DFT results

* CaTe2O5 (P2_1/c, no. 14), H_i: r²SCAN with HSE06 band edges transition level above valence band (+1/-1) 3.29 eV, transition level below conduction band (+1/-1) 1.42 eV
* ordered Sn0.875Ge0.125O2 (Immm, no. 71), F_O, site 8l at 0 0.19 0.38: HSE transition level above valence band (+1/0) 2.81 eV, transition level below conduction band (+1/0) 0.02 eV
* ordered Mg0.5Zn0.5Se (P-4m2, no. 115), Zn_Se: HSE (remark: further charges may be stable) transition level above valence band (0/-1) 2.91 eV, transition level below conduction band (0/-1) 0.03 eV
* FeSi-type RuSi (P213), B on Si's site: HSE transition level above valence band (0/-1) 0.01 eV, transition level below conduction band (0/-1) 0.75 eV
* zeta-niobium(V) oxide, C_Nb: r²SCAN with HSE06 band edges transition level above valence band (+3/-1) 1.75 eV, transition level below conduction band (+3/-1) 2.32 eV
* Sr2ScSbO6 (P2_1/c, no. 14), Co_Sc: HSE (remark: further charges may be stable) transition level above valence band (+2/+1) 0.03 eV, transition level below conduction band (+2/+1) 5.67 eV, transition level above valence band (+1/0) 0.10 eV, transition level below conduction band (+1/0) 5.61 eV, transition level above valence band (0/-1) 1.78 eV, transition level below conduction band (0/-1) 3.92 eV
* ordered Hf0.5Zr0.5O2 (Pc, no. 7), O_i, an ordered alloy: r²SCAN transition level above valence band (0/-2) 1.47 eV
* Si0.4N0.4O0.2 glass, W_Si, mean over sites: r²SCAN (remark: the same calculation in HSE06 failed its lab check in oxides; a learned potential made the glass) transition level above valence band (+2/+1) -0.02 eV, transition level above valence band (+1/0) 1.28 eV, transition level above valence band (0/-1) 2.43 eV